Crystal, Space group, Method, Result
tetragonal antimony trioxide, "P-421c, no. 114", PBEsol, conventional cell volume 303.8 Å³; number of formula units Z 4; volume per atom 15.19 Å³
ScInN2, P4/mmm, PBE, unit-cell volume 49.36 Å³; number of formula units Z 1; volume per atom 12.34 Å³
Ga3SbN3As, P3m1, PBEsol, conventional cell volume 123.1 Å³; number of atoms in the cell 8; volume per atom 15.39 Å³
rhombohedral Pt4Ga3Ge4, "R-3m, no. 166", r²SCAN, unit cell volume (hexagonal axes) 571.6 Å³; number of formula units Z 3
monoclinic IrNiGeSi, "Pm, no. 6", PBE, volume of the conventional unit cell (8 atoms) 114.0 Å³
trigonal HgZn3S2Se2, "P3m1, no. 156", Stillinger-Weber (force field), volume of the conventional unit cell (8 atoms) 180.5 Å³; volume per atom 22.56 Å³
cubic CsRbSnBr6, "F-43m, no. 216", PBE, cell volume (Z = 4) 1376 Å³; volume per atom 38.21 Å³
tetragonal Sc4Co3Ge, "P4/mmm, no. 123", MACE-MPA-0 (machine-learned potential), cell volume V (8 atoms) 128.6 Å³; volume per atom 16.08 Å³
monoclinic LiEu3(SO4)4, "Pm, no. 6", r²SCAN, volume of the unit cell 295.9 Å³; number of atoms in the cell 24
wurtzite cadmium oxide, "P63mc, no. 186", SevenNet-0+D3(BJ) (machine-learned potential), unit cell volume 66.50 Å³; number of atoms in the cell 4; volume per atom 16.63 Å³
orthorhombic Ga4N2PSb, "Amm2, no. 38", PBEsol, volume of the conventional unit cell 272.8 Å³; number of atoms in the cell 16; volume per atom 17.05 Å³
monoclinic Sc2AlN3, "C2/c, no. 15", PET-OMat-S (machine-learned potential), cell volume 254.8 Å³; number of atoms in the cell 24
monoclinic Ba3LaO4, "C2/m, no. 12", HSE06, unit cell volume 316.7 Å³; number of atoms in the cell 16; volume per atom 19.79 Å³
tetragonal Co8NiB2Si4, "I-42m, no. 121", PBE, unit cell volume 304.5 Å³; number of atoms in the cell 30
monoclinic Al6P4SbAs, "Pm, no. 6", PBEsol, conventional cell volume 265.8 Å³; number of atoms in the cell 12
tetragonal NbV4Mn5, "P4/mmm, no. 123", SevenNet-l3i5 (machine-learned potential), conventional cell volume 122.5 Å³; number of atoms in the cell 10
Li2IrBr2Cl4, P-1, r2SCAN+D3(BJ), cell volume V 193.0 Å³; number of atoms in the cell 9
orthorhombic MnFePtNi, "Pmm2, no. 25", PET-OMat-S (machine-learned potential), conventional cell volume 52.44 Å³; number of atoms in the cell 4; volume per atom 13.11 Å³
tetragonal InGaS2, "I4/mcm, no. 140", vdW-DF-cx, conventional cell volume 358.1 Å³; number of atoms in the cell 16; volume per atom 22.38 Å³
cubic CaSe2, "Pa-3, no. 205", r2SCAN+rVV10, cell volume V 334.6 Å³; number of formula units Z 4
SrZn2Ag3, P6/mmm, r²SCAN, unit cell volume 121.7 Å³; number of atoms in the cell 6
tetragonal Ti2Co, "I4/mcm, no. 140", PET-OMAD-S (machine-learned potential), volume of the conventional unit cell (Z = 4) 171.4 Å³
Rb(O2)3, C2/c, r²SCAN, volume of the conventional unit cell 428.1 Å³; number of atoms in the cell 28
FeZn3, R-3m, r²SCAN, "cell volume (hexagonal axes, Z = 15) 789.0 Å³; volume per atom 13.15 Å³"
Ta4Ru, R-3m, r²SCAN, "volume of the conventional unit cell (hexagonal axes, 15 atoms) 254.1 Å³"
La2PtNi3, R-3m, HSE06, unit cell volume (hexagonal axes) 311.9 Å³; number of atoms in the cell 18
WTe2O7, Pmn21, r2SCAN+D4, unit-cell volume 314.6 Å³; number of formula units Z 2; volume per atom 15.73 Å³
monoclinic Li6H2ClF3, "Cm, no. 8", PBEsol, unit-cell volume (24 atoms) 234.0 Å³; volume per atom 9.749 Å³
La2Ni4Zn3Ge3, P6/mmm, PBEsol, unit cell volume 192.3 Å³; number of atoms in the cell 12; volume per atom 16.02 Å³
tetragonal Si2BP, "I-42d, no. 122", HSE06, unit cell volume 241.9 Å³; number of atoms in the cell 16
rhombohedral Zr3Si3N8, "R3, no. 146", PBEsol, "unit cell volume (hexagonal axes, 42 atoms) 489.4 Å³"
cubic Cs2BiReO6, "Fm-3m, no. 225", r²SCAN, unit cell volume (40 atoms) 639.2 Å³